| compound | symmetry | functional | remark | onset of direct absorption at 1 per μm [eV] | calculated onset above band gap [eV] | onset of direct absorption at 10 per μm [eV] | direct absorption at 589 nm [per μm] | efficiency of an ideal solar cell 0.5 μm thick by direct absorption [%] |
|---|---|---|---|---|---|---|---|---|
| Ca3ZnMnO6 | R-3c | r2SCAN+U shifted to the HSE06 gap | - | 4.37 | 0.11 | 4.59 | 0.00 | 0.0 |
| Cs2VOF5 | I4mm | r2SCAN shifted to the HSE06 gap | - | 5.88 | 0.93 | 5.95 | 0.00 | 0.0 |
| strontium pyrotantalate (Sr2Ta2O7) | C2/m | r2SCAN shifted to the HSE06 gap | - | 6.35 | 0.22 | 6.40 | 0.00 | 0.0 |
| KNaMgCl4 | P21/m | r2SCAN+rVV10 shifted to the HSE06 gap | - | 6.42 | 0.07 | 7.29 | 0.00 | 0.0 |
| Cs3Pr2PmS6 | C2/m | r2SCAN+rVV10 shifted to the HSE06 gap | 4f levels left out | 3.38 | 0.38 | 3.54 | 0.00 | 1.6 |
| o-phosphorus pentoxide | - | r2SCAN shifted to the HSE06 gap | - | 8.00 | 0.38 | 9.48 | 0.00 | 0.0 |
| Sr2InTaO6 | C2/m | r2SCAN shifted to the HSE06 gap | - | 6.20 | 0.45 | 6.27 | 0.00 | 0.0 |
| NaYP2O7 | P21 | r2SCAN shifted to the HSE06 gap | - | 8.04 | 0.76 | 8.26 | 0.00 | 0.0 |
| BiCu2O2(AsO4) | Pnma | r2SCAN shifted to the HSE06 gap | - | 3.60 | 0.01 | 4.07 | 0.00 | 0.9 |
| CsNaPaCl6 | P-31c | r2SCAN+rVV10 shifted to the HSE06 gap | - | 4.93 | 1.45 | 5.14 | 0.00 | 0.1 |
| NH4RbBr2 | I41/amd | r2SCAN shifted to the HSE06 gap | - | 5.28 | 0.01 | 5.98 | 0.00 | 0.0 |
| TlSb(AsO4)2 | P-3 | r2SCAN shifted to the HSE06 gap | - | 4.55 | 0.98 | 4.74 | 0.00 | 0.0 |
| NiSc2TiO6 | R3 | r2SCAN+U shifted to the HSE06 gap | - | 4.66 | 0.05 | 4.78 | 0.00 | 0.0 |
| CsNa2Cl3 | Immm | r2SCAN+rVV10 shifted to the HSE06 gap | - | 6.29 | 0.13 | 7.03 | 0.00 | 0.0 |
| Cs2PrBiS4 | P2/m | r2SCAN+rVV10 shifted to the HSE06 gap | 4f levels left out | 3.05 | 0.45 | 3.47 | 0.00 | 3.6 |
| AuAsF6 | C2/c | r2SCAN shifted to the HSE06 gap | - | 3.68 | 0.28 | 7.53 | 0.00 | 0.6 |
| niobium pentafluoride (NbF5) | C2/m | r2SCAN+rVV10 shifted to the HSE06 gap | - | 7.34 | 0.36 | 7.66 | 0.00 | 0.0 |
| FrTl2NbS4 | I-42m | r2SCAN+rVV10 shifted to the HSE06 gap | - | 3.29 | 0.05 | 3.51 | 0.00 | 2.3 |